Computed values

| crystal | symmetry | functional | result |
|---|---|---|---|
| CaGdNi2P2 | P63/mmc | r²SCAN | average Ca Bader charge 1.42 e; average Gd Bader charge 1.66 e; average Ni Bader charge -0.35 e; average P Bader charge -1.19 e |
| Ba7Ti(BO3)6 | R-3 | r²SCAN | average Ba Bader charge 1.63 e; average Ti Bader charge 2.40 e; average B Bader charge 2.39 e; average O Bader charge -1.56 e |
| C17H15NO4 | P-1 | r²SCAN+rVV10 | average C Bader charge 0.28 e; average H Bader charge 0.09 e; average O Bader charge -1.19 e; average N Bader charge -1.36 e |
| PtGaSi | F-43m | r²SCAN | average Pt Bader charge -1.56 e; average Ga Bader charge 0.80 e; average Si Bader charge 0.76 e |
| Ni2Cu | Immm | r²SCAN | average Ni Bader charge -0.01 e; average Cu Bader charge 0.02 e |
| ScRu6Ga5 | Immm | r²SCAN | average Sc Bader charge 1.53 e; average Ru Bader charge -0.61 e; average Ga Bader charge 0.43 e |
| C5H5BrCuN3O2 | P21/c | r²SCAN+rVV10 | average Cu Bader charge 0.54 e; average C Bader charge 0.41 e; average O Bader charge -0.53 e; average N Bader charge -0.77 e; average H Bader charge 0.27 e; average Br Bader charge -0.56 e |
| Nb3AsP6O24 | R3 | r²SCAN | average Nb Bader charge 3.03 e; average As Bader charge 2.04 e; average P Bader charge 3.91 e; average O Bader charge -1.44 e |
| K2CoCl4F2 | C2/m | r²SCAN+U | average K Bader charge 0.89 e; average Co Bader charge 1.54 e; average Cl Bader charge -0.50 e; average F Bader charge -0.65 e |
| BaSrLaWO6 | P-1 | r²SCAN+U | average Ba Bader charge 1.57 e; average Sr Bader charge 1.63 e; average La Bader charge 2.08 e; average W Bader charge 2.87 e; average O Bader charge -1.36 e |
| ZnAl2Br8 | C2/m | r²SCAN+rVV10 | average Zn Bader charge 1.09 e; average Al Bader charge 2.36 e; average Br Bader charge -0.73 e |
| ScPaVO6 | C2 | r²SCAN | average Sc Bader charge 2.10 e; average Pa Bader charge 3.05 e; average V Bader charge 2.20 e; average O Bader charge -1.23 e |
| Li4CeY3S8 | R-3m | r²SCAN | average Li Bader charge 0.91 e; average Ce Bader charge 1.85 e; average Y Bader charge 2.02 e; average S Bader charge -1.45 e |
| HfRuIr6 | P4/mmm | r²SCAN | average Hf Bader charge 1.88 e; average Ru Bader charge 0.43 e; average Ir Bader charge -0.38 e |
| YAgAu2Zn2 | P-3m1 | r²SCAN | average Y Bader charge 1.85 e; average Ag Bader charge -0.11 e; average Au Bader charge -1.17 e; average Zn Bader charge 0.30 e |
| Ag3Au5 | Pmm2 | r²SCAN | average Ag Bader charge 0.22 e; average Au Bader charge -0.13 e |
| Hf3P2 | Pnma | r²SCAN | average Hf Bader charge 1.29 e; average P Bader charge -1.93 e |
| Sr2Pd9Al16 | Immm | r²SCAN | average Sr Bader charge 1.35 e; average Pd Bader charge -2.92 e; average Al Bader charge 1.48 e |
| K4CuAgSb2 | C2/m | r²SCAN+rVV10 | average K Bader charge 0.74 e; average Cu Bader charge -0.23 e; average Ag Bader charge -0.37 e; average Sb Bader charge -1.18 e |
| FrSb2Te4 | P-1 | r²SCAN+rVV10 | average Fr Bader charge 0.77 e; average Sb Bader charge 0.57 e; average Te Bader charge -0.48 e |
| Sr2Pd3ZnSn4 | P-4m2 | r²SCAN | average Sr Bader charge 1.41 e; average Pd Bader charge -0.93 e; average Zn Bader charge -0.07 e; average Sn Bader charge 0.01 e |
| CuTaS3 | Pnma | r²SCAN | average Cu Bader charge 0.52 e; average Ta Bader charge 2.10 e; average S Bader charge -0.87 e |
| La2Cu3Ga4Al | P-4m2 | r²SCAN | average La Bader charge 1.50 e; average Cu Bader charge -0.56 e; average Ga Bader charge -0.60 e; average Al Bader charge 1.09 e |
| MnCoRhSb | F-43m | r²SCAN | average Mn Bader charge 0.76 e; average Co Bader charge -0.03 e; average Rh Bader charge -0.88 e; average Sb Bader charge 0.15 e |